Computed values

WNbVSi6 in P2 was studied in rev-vdW-DF2, where its unit cell volume equals 123.9 Å³ and its number of atoms in the cell equals 9.

Within LDA, CoBiS in Pmn21 is found to have a unit cell volume of 104.3 Å³ and a number of atoms in the cell of 6.

lutetium oxide in Pnma was studied in MACE-MPA-0+D3(BJ) (machine-learned potential), where its unit cell volume equals 234.8 Å³ and its number of formula units Z equals 4.

Within r²SCAN, Cd4TlBiAs4 in P2/m is found to have a unit cell volume (10 atoms) of 256.5 Å³.

Within r²SCAN, zinc sulfide in P3m1 is found to have a unit cell volume (16 atoms) of 312.9 Å³.

Hf3Se in Cmcm was studied in r²SCAN, where its unit cell volume (Z = 4) equals 319.9 Å³.

Within HSE06, Na2Si2O5 in Pbcn is found to have a unit cell volume of 488.2 Å³ and a number of atoms in the cell of 36.

Within PET-MAD-S 1.6 (machine-learned potential), TiTaW2Mo4 in R-3m is found to have a unit cell volume (hexagonal axes, Z = 3) of 385.6 Å³.

Ga2Al3As3Sb2 in Imm2 was studied in PBEsol, where its unit cell volume equals 503.0 Å³, its number of atoms in the cell equals 20 and its volume per atom equals 25.15 Å³.

Within PBEsol, sulfur in P3221 is found to have a unit cell volume of 74.77 Å³, a number of atoms in the cell of 3 and a volume per atom of 24.92 Å³.

Rb4HfS4 in I-42m was studied in HSE06, where its unit cell volume (18 atoms) equals 827.4 Å³ and its volume per atom equals 45.96 Å³.

Hf2Te5 in P-3m1 was studied in r²SCAN, where its unit cell volume equals 694.7 Å³ and its number of atoms in the cell equals 21.

HfNbRuZn in I4/mmm was studied in MS-PBEl, where its unit cell volume (16 atoms) equals 264.2 Å³ and its volume per atom equals 16.51 Å³.

K3AuS2 in R-3c was studied in PBEsol, where its unit cell volume (hexagonal axes, Z = 6) equals 1112 Å³.

Within r2SCAN+rVV10, PbHgS2 in P3m1 is found to have a unit cell volume (Z = 1) of 119.9 Å³.

Cs2BaCdAs2 in P-4m2 was studied in PBEsol, where its unit cell volume equals 218.7 Å³, its number of atoms in the cell equals 6 and its volume per atom equals 36.44 Å³.

Nb2O5 in P2/m was studied in LDA, where its unit cell volume (7 atoms) equals 94.83 Å³ and its volume per atom equals 13.55 Å³.

Within SCAN+rVV10, NaLiMgCl4 in P2/m is found to have a unit cell volume (Z = 1) of 145.5 Å³ and a volume per atom of 20.79 Å³.

Co2GaAl2 in P3m1 was studied in PBEsol, where its unit cell volume equals 66.23 Å³ and its number of atoms in the cell equals 5.

Li7TaO6 in R3 was studied in PET-OMat-S+D3(BJ) (machine-learned potential), where its unit cell volume (hexagonal axes) equals 379.2 Å³, its number of formula units Z equals 3 and its volume per atom equals 9.030 Å³.

lonsdaleite (C) in P63/mmc was studied in MS2, where its unit cell volume (4 atoms) equals 22.50 Å³.

potassium thioarsenate in I-43m was studied in r2SCAN+D3(BJ)-ATM, where its unit cell volume (Z = 2) equals 436.9 Å³ and its volume per atom equals 27.31 Å³.

HfCdB in R-3m was studied in r²SCAN, where its unit cell volume (hexagonal axes, Z = 6) equals 282.4 Å³.

MgCuO2 in P-6m2 was studied in vdW-DF-cx, where its unit cell volume (Z = 1) equals 44.48 Å³.

α-Mg3Bi2 in P-3m1 was studied in HSE06, where its unit cell volume equals 139.1 Å³ and its number of formula units Z equals 1.

Ba3Cd2As4 in C2/m was studied in r²SCAN, where its unit cell volume equals 540.2 Å³ and its number of atoms in the cell equals 18.

Sc4HfNi5 in P4/mmm was studied in r²SCAN, where its unit cell volume equals 157.0 Å³ and its number of atoms in the cell equals 10.

C8H6I4 in P-1 was studied in rVV10, where its unit cell volume (Z = 1) equals 297.2 Å³.

Within vdW-DF2, FeMoS4Cl in P4/nmm is found to have a unit cell volume (14 atoms) of 377.5 Å³.

naldrettite (Pd2Sb) was studied in LDA, where its unit cell volume (24 atoms) equals 400.8 Å³.

potassium pyrovanadate in C2/m was studied in r2SCAN+U, where its unit cell volume (26 atoms) equals 490.1 Å³ and its volume per atom equals 18.85 Å³.

La6Ir2Al in Immm was studied in r²SCAN, where its unit cell volume (36 atoms) equals 1079 Å³.